DFT results

With r2SCAN+rVV10, we obtain for C11H11N3O2 in P-1 a hole mass along an axis tilted 7° from [110] of 1.6 m0, a hole mass along an axis tilted 12° from [101] of 5.7 m0 and a hole mass along an axis tilted 20° from [1−1−1] of 9.2 m0. Calculations on PbAtBr2 in C2/m with r2SCAN+rVV10 shifted to the HSE06 gap yield a RI (long-wavelength limit) of 2.27, an ε∞ of 5.15, a refractive index at 589 nm of 2.49, a Δn (long-wavelength limit) of 0.558, a birefringence at a wavelength of 589 nm of 0.828 and a photon energy hν at the 1 per micron onset of direct absorption of 2.62 eV. With r2SCAN+rVV10, we obtain for RbScGeBr6 in P312 a NN Sc–Br separation of 2.65 Å, a NN Ge–Br separation of 2.78 Å and a NN Rb–Br separation of 3.36 Å. Calculations on the (100) surface of ordered In0.8Ga0.2P0.8As0.2 in Imm2 (film 6.2 angstroms in thickness) with LDA yield a surface ionization energy of 5.2 eV. Calculations on Ac2Ir5B4 in Fmmm with r²SCAN yield an Ac 6d PDOS at EF (states/eV/Ac atom) of 0.35, an Ac 5f PDOS at EF (states/eV/Ac atom) of 0.080, an Ir 5d PDOS at EF (states/eV/Ir atom) of 0.19 and a B 2p PDOS at EF (states/eV/B atom) of 0.099. With HSE06, we obtain for the (V_{Si}–O_{i}) defect complex in beta-silicon nitride (remark: v_Si–O_i(-2) can rearrange into a lower defect; v_Si–O_i can rearrange into a lower defect) an E(2-/3-) - E_VBM of 3.07 eV and an E_CBM - E(2-/3-) of 2.71 eV. Calculations on Sr2YWO6 in P21/c with r2SCAN+U yield a number of 4d electrons per yttrium atom in filled states of 1.3, a DOS-weighted average of E − E_VBM over occupied Y 4d states of -4.71 eV, a number of 5d electrons per tungsten atom in filled states of 3.2, a DOS-weighted average of E − E_VBM over occupied W 5d states of -5.41 eV, a number of 2p electrons per oxygen atom in filled states of 5.1 and a DOS-weighted average of E − E_VBM over occupied O 2p states of -4.20 eV. Calculations on ZrPtGe in F-43m with PBEsol+SOC yield a reciprocal of the direction-averaged inverse hole effective mass of 0.352 m0. Calculations on Pb4CdSTe4 in R-3m (at 8 GPa) with CHGNet 0.3.0 (machine-learned potential) yield a lowest zone-center optical phonon frequency (negative if imaginary) of 26.06 cm-1. With SCAN, we obtain for BaMgPt2Zn in I-4m2 a calculated band gap Eg of 0.0 eV. With r2SCAN+U, we obtain for FeTi2O2(PO4)2 in P21/c a DOS effective mass md* of the conduction band of 5.4 m0, an effective density of states in the conduction band at 300 K of 3.1e+20 per cm³, a CB1–CB2 separation within the CBM spin channel of 0.00 eV, an energy of the opposite-spin conduction band minimum above the CBM of 0.01 eV, a valence-band density-of-states effective mass of 19 m0 and an effective density of states in the valence band at 300 K of 2e+21 per cm³. Calculations on BeZnSeTe in Pmm2 (-3% biaxial strain in the (010) plane) with DD-r2SCANH+SOC yield a calculated minimum direct band gap of 2.159 eV. Calculations on TaW2Mo8 in C2/m with r²SCAN yield a ħω_p of 6.63 eV, a root mean square (RMS) electron velocity on the Fermi surface of 7.77 ×10⁵ m/s, an electrical resistivity times electron MFP of 9.18 ×10⁻¹⁶ Ω m², a lowest free-carrier plasma energy of 6.29 eV, an ωp,max of 6.98 eV and a ρ × λ (best axis) of 8.65 ×10⁻¹⁶ Ω m². With r2SCAN+rVV10, we obtain for Sr2TeBr2 in P-3m1 a density of 4.40 g/cc, a ΔE vs. competing phases of 29 meV/atom and a cohesion energy of 4.11 eV per atom. Calculations on Ag2SnTe2S in Cmc21 with r2SCAN+rVV10 yield a density of 5.80 g/cc, a ΔE vs. competing phases of 70 meV/atom and a cohesion energy of 3.12 eV per atom. With r2SCAN with HSE06 band edges, we obtain for the Nb_{Sn} defect in CdSnF6 in R-3 (remark: further charges may be stable) a 0–0 transition energy for hole capture starting from charge state 0 of 5.32 eV, a lattice reorganization energy λ (h⁺ capture, initial q = 0) of 1.33 eV, a mean phonon energy of the q → q + 1 hole-capture transition with q = 0 of 68 meV, a lower limit on the Huang–Rhys factor for hole capture by a center of charge 0 of 19.6 and a vertical emission energy for radiative hole capture by the 0 state of 3.99 eV. With r2SCAN+rVV10, we obtain for In2(O2)F6 in Fmmm (remark: elastically unstable) an elastic stiffness constant C44 of 9.7 GPa, an elastic stiffness constant C55 of -1.6 GPa and an elastic stiffness constant C66 of 10.4 GPa. Calculations on Sn5GeSi3C in Cm ((001) in-plane biaxial strain of -3%) with PBEsol yield an average volume per atom of 24 Å³/atom. With DD-RSH-CAM, we obtain for the H_{i} defect in orthorhombic strontium hafnate in Pnma an E(1+/1-) - E_VBM of 5.18 eV and an E_CBM - E(1+/1-) of 2.02 eV. With r²SCAN, we obtain for Ga5P4Sb in R3m (remark: doubtful: the gap is so narrow that the bands may be inverted) a reciprocal of the direction-averaged inverse hole effective mass of 0.202 m0. With r²SCAN, we obtain for NbFeIr2 in P4/mmm a Fe-site μ_spin magnitude (incl. SOC) of 2.76 μB. With HSE06, we obtain for C10H6CuN4NiS4 in P42/mmc an ε∞ of 3.64, a refractive index n of 1.91, a birefringence magnitude of 0.486, a reflectivity below the band gap of 0.098 and a high-frequency polarizability α∞ of 41.4 Å³ per formula unit. Calculations on the neutral Al_{As} defect (site 1 of 4) in ordered Ga0.875Al0.125P0.5As0.5 in R3m (supercell of 48 atoms) with r²SCAN yield a calculated width of the largest electronic gap close to EF of 0.481 eV and a calculated energy separation between the highest filled and lowest empty states of 0.000 eV. With r²SCAN, we obtain for Pd4Au3Pb in I4/mmm a number of 4d electrons per palladium atom in filled states of 9.4, a normalized first moment of the occupied Pd 4d projected density of states about EF of -2.56 eV, a number of 5d electrons per gold atom in filled states of 9.7, a normalized first moment of the occupied Au 5d projected density of states about EF of -4.19 eV, a number of 6s electrons per lead atom in filled states of 1.6 and a normalized first moment of the occupied Pb 6s projected density of states about EF of -9.21 eV. Calculations on V3Si2O8 in P21/c with r2SCAN+U+rVV10 yield a density of 3.98 g/cc and a ΔE vs. competing phases of 43 meV/atom. With r2SCAN+rVV10, we obtain for NaGeSbTe3 in P3m1 an aa component of the lattice thermal conductivity tensor at 300 K (BTE with r2SCAN force constants) of 1.10 W/(m K), a κ_lat,b (300 K, BTE, r2SCAN) of 1.10 W/(m K), a lattice contribution to the c-axis thermal conductivity at 300 K from Boltzmann transport theory at the r2SCAN level of 0.58 W/(m K), a cutoff MFP giving half of the total lattice thermal conductivity at 300 K by the BTE with the r2SCAN meta-GGA of 6.6 nm, an isotopically pure average lattice thermal conductivity at 300 K (r2SCAN, BTE) of 0.93 W/(m K) and a proportion of heat-carrying phonon scattering due to four-phonon interactions in an r2SCAN BTE calculation at 300 K of 13.1 %. Calculations on Ni2CoSn in F-43m with PET-OMat-S (machine-learned potential) yield a single-crystal elastic constant C11 of 145.1 GPa, a single-crystal elastic constant C12 of 164.2 GPa and a single-crystal elastic constant C44 of 101.4 GPa. Calculations on the AlGaN2(000-1)–HfPt3 interface with r2SCAN with HSE06 band edges (remark: this method failed its lab check) yield a Schottky barrier height for electrons of 2.43 eV and a Schottky barrier height for holes of 1.76 eV. Calculations on Ba6Fe8S15 in I4/m with r²SCAN yield a B0 of 46 GPa. With r²SCAN, we obtain for AgIn2Ga2 in Ibam a R at λ = 450 nm of 80 %, a R at λ = 550 nm of 81 %, a R at λ = 633 nm of 82 % and a R at λ = 650 nm of 82 %. With r2SCAN+rVV10, we obtain for C11H11Cl2N3O3 in P-1 a Bader volume averaged over C sites of 8.2 Å3, a Bader volume averaged over H sites of 5.5 Å3, a Bader volume averaged over O sites of 18.1 Å3, a Bader volume averaged over N sites of 12.5 Å3 and a Bader volume averaged over Cl sites of 29.0 Å3. Calculations on TiVMo in P3m1 with r²SCAN yield a net spin moment of 0.1 μ_B/atom.